{"formula": "SiTe", "sg": "Cmc21", "xc": "HSE06 with spin-orbit coupling", "difference between the direct and fundamental band gaps (HSE06+SOC) [eV]": 0.14, "spin–orbit lowering of the HSE06 gap Eg [eV]": 0.07}